Ba<sub>3</sub>MgMo<sub>2</sub>O<sub>9</sub> (space group C2) was studied in r²SCAN+U shifted to the HSE06 gap, where its zero-frequency electronic refractive index equals 2.36, its ion-clamped dielectric constant equals 5.59, its n at 589 nm equals 1.99, its birefringence in the long-wavelength limit equals 0.050, its Δn(589 nm) equals 1.349 and its E<sub>onset</sub> (direct absorption, α = 1/μm) equals 1.83 eV.